Crystal	Space group	System	Theory	Remark	Result	experiment
monoclinic N2SiSr	P21/c	at 600 K	r2SCAN	-	lattice thermal conductivity along the a axis 2.0 W/(m K); κ_L along b 2.7 W/(m K); κ_L,c 3.3 W/(m K)	-
luzonite-type In3GaAs4	P-43m	at 600 K	r2SCAN+rVV10	-	lattice thermal conductivity κ_L 7.7 W/(m K); isotopically pure lattice thermal conductivity 7.7 W/(m K); lattice thermal conductivity including grain-boundary scattering (100 nm grains) 3.8 W/(m K); phononic thermal diffusivity 5.0 mm²/s; volumetric heat capacity at constant volume 1.53 MJ/(m³ K); heat-capacity-weighted anharmonic linewidth (% of frequency) 2.3	-
GeRuTe	P21/c	at 600 K	r2SCAN	-	lattice thermal conductivity along the a axis 5.6 W/(m K); κ_L along b 7.7 W/(m K); κ_L,c 6.4 W/(m K)	-
monoclinic MnO5Se	C2/c	at 600 K	r2SCAN+U	-	lattice thermal conductivity along the a axis 3.1 W/(m K); κ_L along b 3.4 W/(m K); κ_L,c 5.2 W/(m K)	-
orthorhombic HoS3Sc	Pnma	at 600 K	r2SCAN	-	lattice thermal conductivity κ_L 1.1 W/(m K); isotopically pure lattice thermal conductivity 1.1 W/(m K); lattice thermal conductivity including grain-boundary scattering (100 nm grains) 1.0 W/(m K); phononic thermal diffusivity 0.57 mm²/s; volumetric heat capacity at constant volume 1.92 MJ/(m³ K); heat-capacity-weighted anharmonic linewidth (% of frequency) 6.3	-
Zn2SeS	P3m1	at 300 K	r2SCAN	-	lattice thermal conductivity κ_L 18 W/(m K); isotopically pure lattice thermal conductivity 19 W/(m K); lattice thermal conductivity including grain-boundary scattering (100 nm grains) 6.7 W/(m K); phononic thermal diffusivity 9.7 mm²/s; volumetric heat capacity at constant volume 1.82 MJ/(m³ K); heat-capacity-weighted anharmonic linewidth (% of frequency) 1.6	-
rhombohedral BiScSe3	R3m	at 600 K	r2SCAN+rVV10	-	lattice thermal conductivity along the a axis 2.1 W/(m K); κ_L along b 2.1 W/(m K); κ_L,c 0.70 W/(m K)	-
rhombohedral FSY	R-3m	at 600 K	r2SCAN	-	lattice thermal conductivity κ_L 3.0 W/(m K); isotopically pure lattice thermal conductivity 3.0 W/(m K); lattice thermal conductivity including grain-boundary scattering (100 nm grains) 2.4 W/(m K); phononic thermal diffusivity 1.4 mm²/s; volumetric heat capacity at constant volume 2.06 MJ/(m³ K); heat-capacity-weighted anharmonic linewidth (% of frequency) 7.1	-
tetragonal Bi2OS2	P4/nmm	at 300 K	r2SCAN+rVV10	-	lattice thermal conductivity along the a axis 3.9 W/(m K); κ_L along b 3.9 W/(m K); κ_L,c 0.95 W/(m K)	-
Co2Al9	P21/c	at 600 K	r2SCAN	metallic, and in good metals electrons carry most of the heat; by r2SCAN, their part is 26 W/(m K) at 300 K; the lattice part leaves out scattering by electrons, so may be too high	lattice thermal conductivity along the a axis 2.4 W/(m K); κ_L along b 2.2 W/(m K); κ_L,c 2.4 W/(m K)	-
Chevrel phase CeMo6S8	-	at 300 K	r2SCAN	metallic, and in good metals electrons carry most of the heat; the lattice part leaves out scattering by electrons, so may be too high	lattice thermal conductivity along the a axis 3.2 W/(m K); κ_L along b 3.2 W/(m K); κ_L,c 4.4 W/(m K)	-
hematite (Fe2O3)	-	at 300 K	r2SCAN+U	-	lattice thermal conductivity along the a axis 14 W/(m K); κ_L along b 14 W/(m K); κ_L,c 15 W/(m K)	thermal conductivity = 14.7 W/(m K) (hematite, in the basal plane, 298 K), thermal conductivity = 12.1 W/(m K) (haematite, single crystal, along c, 298 K)
orthorhombic Cr2O5Ti	Cmcm	at 300 K	r2SCAN+U	-	lattice thermal conductivity κ_L 30 W/(m K); isotopically pure lattice thermal conductivity 31 W/(m K); lattice thermal conductivity including grain-boundary scattering (100 nm grains) 14 W/(m K); phononic thermal diffusivity 11 mm²/s; volumetric heat capacity at constant volume 2.69 MJ/(m³ K); heat-capacity-weighted anharmonic linewidth (% of frequency) 0.92	-
LaNiO2	P4/mmm	at 600 K	r2SCAN+U	-	lattice thermal conductivity along the a axis 3.6 W/(m K); κ_L along b 3.6 W/(m K); κ_L,c 2.9 W/(m K)	-
orthorhombic O4VZn2	Imma	at 300 K	r2SCAN+U	-	lattice thermal conductivity κ_L 6.8 W/(m K); isotopically pure lattice thermal conductivity 6.9 W/(m K); lattice thermal conductivity including grain-boundary scattering (100 nm grains) 4.5 W/(m K); phononic thermal diffusivity 2.2 mm²/s; volumetric heat capacity at constant volume 3.06 MJ/(m³ K); heat-capacity-weighted anharmonic linewidth (% of frequency) 3.6	-
thiospinel Co2S4Zn	-	at 600 K	r2SCAN	-	lattice thermal conductivity κ_L 12 W/(m K); isotopically pure lattice thermal conductivity 13 W/(m K); lattice thermal conductivity including grain-boundary scattering (100 nm grains) 7.0 W/(m K); phononic thermal diffusivity 4.9 mm²/s; volumetric heat capacity at constant volume 2.53 MJ/(m³ K); heat-capacity-weighted anharmonic linewidth (% of frequency) 1.1	-
monoclinic FMoO4P	C2/m	at 300 K	r2SCAN+U	-	lattice thermal conductivity κ_L 5.1 W/(m K); isotopically pure lattice thermal conductivity 5.1 W/(m K); lattice thermal conductivity including grain-boundary scattering (100 nm grains) 4.2 W/(m K); phononic thermal diffusivity 2.4 mm²/s; volumetric heat capacity at constant volume 2.15 MJ/(m³ K); heat-capacity-weighted anharmonic linewidth (% of frequency) 2.4	-
tetragonal BeMgP4Sn2	I-4	at 300 K	r2SCAN	-	lattice thermal conductivity κ_L 21 W/(m K); isotopically pure lattice thermal conductivity 23 W/(m K); lattice thermal conductivity including grain-boundary scattering (100 nm grains) 7.1 W/(m K); phononic thermal diffusivity 13 mm²/s; volumetric heat capacity at constant volume 1.59 MJ/(m³ K); heat-capacity-weighted anharmonic linewidth (% of frequency) 0.47	-
monoclinic Al2CaMg2N4	Cm	at 300 K	r2SCAN	-	lattice thermal conductivity along the a axis 10 W/(m K); κ_L along b 18 W/(m K); κ_L,c 10 W/(m K)	-
tetragonal In2S4Te	I4/m	at 600 K	r2SCAN+rVV10	-	lattice thermal conductivity κ_L 2.0 W/(m K); isotopically pure lattice thermal conductivity 2.0 W/(m K); lattice thermal conductivity including grain-boundary scattering (100 nm grains) 1.5 W/(m K); phononic thermal diffusivity 1.2 mm²/s; volumetric heat capacity at constant volume 1.59 MJ/(m³ K); heat-capacity-weighted anharmonic linewidth (% of frequency) 6.6	-
defect chalcopyrite Ga2HgS4	-	at 600 K	r2SCAN	-	lattice thermal conductivity κ_L 1.1 W/(m K); isotopically pure lattice thermal conductivity 1.1 W/(m K); lattice thermal conductivity including grain-boundary scattering (100 nm grains) 0.76 W/(m K); phononic thermal diffusivity 0.63 mm²/s; volumetric heat capacity at constant volume 1.76 MJ/(m³ K); heat-capacity-weighted anharmonic linewidth (% of frequency) 4.6	-
YbAl3(BO3)4	R32	at 600 K	r2SCAN	-	lattice thermal conductivity κ_L 3.7 W/(m K); isotopically pure lattice thermal conductivity 3.7 W/(m K); lattice thermal conductivity including grain-boundary scattering (100 nm grains) 3.5 W/(m K); phononic thermal diffusivity 0.95 mm²/s; volumetric heat capacity at constant volume 3.85 MJ/(m³ K); heat-capacity-weighted anharmonic linewidth (% of frequency) 3.1	-
monoclinic MgNa2O4Si	Pc	at 600 K	r2SCAN	-	lattice thermal conductivity along the a axis 3.1 W/(m K); κ_L along b 2.7 W/(m K); κ_L,c 3.5 W/(m K)	-
π-BGdO3	C2/c	at 600 K	r2SCAN	-	lattice thermal conductivity along the a axis 3.4 W/(m K); κ_L along b 3.4 W/(m K); κ_L,c 4.2 W/(m K)	-